Computed values

crystal & symmetry & method & electron mobility from full matrix elements [cm²/(V s)] \\
\hline
CsSH & I4/m & full matrix elements in PBEsol, on HSE06's bands & 16 \\